A H interstitial in Mg₂SiSe₄ [Pnma] was studied in DD-RSH-CAM, where its transition level above valence band (+1/-1) equals 2.05 eV and its transition level below conduction band (+1/-1) equals 1.52 eV. A H interstitial adjacent to an O monovacancy in monoclinic HfO₂ was studied in PBE0, where its transition level above valence band (-1/-2) equals 5.84 eV. Within HSE06 hybrid DFT, a Ti monovacancy in Ti₂Sr₅N₆ [C2/c] is found to have a transition level above valence band (+2/+1) of 1.61 eV, a transition level below conduction band (+2/+1) of 0.98 eV, a transition level above valence band (-1/-2) of 2.30 eV, a transition level below conduction band (-1/-2) of 0.29 eV, a transition level above valence band (-2/-4) of 2.47 eV and a transition level below conduction band (-2/-4) of 0.12 eV. Within r2SCAN+rVV10 with HSE06 band edges, an Ag self-interstitial in chalcopyrite GaAgSe₂ [I4̄2d] is found to have a transition level above valence band (+1/0) of 1.42 eV and a transition level below conduction band (+1/0) of 0.01 eV. A N-on-O substitution in ErKO₂ [R3̄m] was studied in r2SCAN with HSE06 band edges (remark: 4f levels left out), where its transition level above valence band (+2/+1) equals 0.68 eV, its transition level below conduction band (+2/+1) equals 4.96 eV, its transition level above valence band (+1/0) equals 1.36 eV and its transition level below conduction band (+1/0) equals 4.28 eV. A N-on-Sn antisite defect in Sn₂OCN₂ [Pccn] was studied in r2SCAN with HSE06 band edges, where its transition level above valence band (0/-1) equals 0.01 eV and its transition level below conduction band (0/-1) equals 1.98 eV. Within r2SCAN with HSE06 band edges, an Al monovacancy in BaAlBO₃F₂ [P6̄2c] is found to have a transition level above valence band (+2/+1) of 0.96 eV and a transition level below conduction band (+2/+1) of 7.35 eV. A B monovacancy in γ-BiB₃O₆ (Wyckoff 4e, x = 0.32, y = 0.66, z = 0.79) was studied in HSE06 hybrid DFT, where its transition level above valence band (+3/+1) equals 0.87 eV and its transition level below conduction band (+3/+1) equals 4.06 eV.